Crystal & Space group & Theory & Constant-volume heat capacity (Cv, 50 K) [J/(mol K)] & Constant-volume heat capacity (Cv, 100 K) [J/(mol K)] & Constant-volume heat capacity (Cv, 200 K) [J/(mol K)] & Constant-volume heat capacity (Cv, 298 K) [J/(mol K)] & Constant-volume heat capacity (Cv, 600 K) [J/(mol K)] & Constant-volume heat capacity (Cv, 1000 K) [J/(mol K)] \\
\hline
PdK2P2 & Cmcm & r²SCAN+rVV10 & 46.0 & 82.0 & 108.0 & 116.0 & 122.5 & 124.0 \\
Sc2CoO4 & Fd-3m & r²SCAN+U & 11.9 & 44.8 & 104.3 & 134.4 & 163.1 & 170.1 \\
ZnTbCsSe3 & Cmcm & r²SCAN+rVV10 & 68.4 & 115.2 & 139.2 & 144.6 & 148.2 & 149.4 \\
VAlY2O6 & P21/c & r²SCAN+U & 17 & 62 & 143 & 187 & 230 & 242 \\
Sr2BaO3 & Immm & DFT (r2SCAN) & 36.6 & 84.0 & 124.2 & 136.8 & 146.4 & 148.2 \\
GeIrS & P21/c & DFT (r2SCAN) & 12.0 & 35.1 & 59.1 & 66.9 & 72.6 & 74.1 \\
Ca2MnSbO6 & P-1 & r²SCAN+U & 21 & 75 & 154 & 194 & 233 & 243 \\
SrMnSi2O6 & C2/c & r²SCAN+U & 24 & 70 & 135 & 172 & 221 & 238 \\
ZnNa2O2 & P21/c & DFT (r2SCAN) & 18.5 & 53.5 & 92.0 & 107.0 & 119.5 & 123.0 \\
InSbS4 & P2/m & r²SCAN+rVV10 & 33.0 & 77.4 & 122.4 & 136.2 & 146.4 & 148.2 \\
cubic BiNa3 & - & r²SCAN+rVV10 & 48.8 & 78.8 & 93.6 & 96.8 & 99.2 & 99.6 \\
Au2K3RbAs2 & Pm & r²SCAN+rVV10 & 109.6 & 164.0 & 188.8 & 194.4 & 198.4 & 199.2 \\
MgZnNI & Pnma & DFT (r2SCAN) & 32.0 & 54.0 & 73.6 & 84.0 & 94.8 & 98.0 \\
K2GeSe3 & P-1 & r²SCAN+rVV10 & 69.0 & 111.6 & 136.8 & 143.4 & 148.2 & 148.8 \\
BiCa2H & P4/nmm & DFT (r2SCAN) & 31.2 & 56.0 & 72.0 & 80.4 & 92.4 & 96.8 \\
TiCs2Cl6 & Fm-3m & r²SCAN+rVV10 & 91.8 & 153.0 & 198.0 & 211.5 & 221.4 & 223.2 \\
WSr3O6 & R-3 & DFT (r2SCAN) & 39 & 96 & 167 & 202 & 235 & 244 \\
Zn2MnPd2O8 & C2/m & DFT (r2SCAN) & 30 & 86 & 182 & 239 & 298 & 315 \\
SrAc2H4S2 & I4/mmm & DFT (r2SCAN) & 46.8 & 88.2 & 125.1 & 152.1 & 197.1 & 213.3 \\
SrAg2SnS4 & I222 & DFT (r2SCAN) & 84.0 & 133.6 & 174.4 & 186.4 & 196.0 & 198.4 \\
SrCaCoF7 & Pnma & r²SCAN+U & 45 & 111 & 186 & 215 & 240 & 246 \\
ScGa3N4 & Cm & DFT (r2SCAN) & 16.0 & 52.8 & 108.0 & 143.2 & 181.6 & 192.8 \\
half-Heusler MgNiBi & F-43m & DFT (r2SCAN) & 24.9 & 50.4 & 66.9 & 71.1 & 73.8 & 74.4 \\
BiAsSe & Pnma & r²SCAN+rVV10 & 35.7 & 57.9 & 69.6 & 72.3 & 74.1 & 74.7 \\